{"formula": "Ca4Au9Al13", "sg": "P-6m2", "xc": "r2SCAN", "L*": 80, "redness (a*)": 8, "b*": 8, "chroma in the CIE L*a*b* colour space": 11}
{"formula": "CuIr2Gd2", "sg": "Immm", "xc": "r2SCAN", "L*": 75, "redness (a*)": 0.00, "b*": 1, "chroma in the CIE L*a*b* colour space": 1}